{"compound": "SrLaMnSnO₆", "space_group": "P1", "method": "r2SCAN+U", "shear modulus [GPa]": 73.8, "Young's modulus [GPa]": 190, "Poisson ratio": 0.29, "density [g/cm³]": 6.41, "hydrostatic bulk modulus [GPa]": 148, "universal anisotropy index": 0.24}
{"compound": "Ca₃Cu₄Si₄", "space_group": "Immm", "method": "r²SCAN", "nearest neighbours (Si–Si) [Å]": 2.37, "nearest neighbours (Cu–Si) [Å]": 2.48, "nearest neighbours (Ca–Si) [Å]": 2.94}
{"compound": "BiIn2SbO8", "space_group": "Cmmm", "method": "r²SCAN", "mean electronic permittivity": 5.13}
{"compound": "VAu", "space_group": "C2/m", "method": "r²SCAN", "elastic constant (C44) [GPa]": 46.3, "elastic constant (C55) [GPa]": 56.0, "elastic constant (C66) [GPa]": 65.1, "elastic constant (C15) [GPa]": -0.8, "elastic constant (C25) [GPa]": -2.4, "elastic constant (C35) [GPa]": -5.9}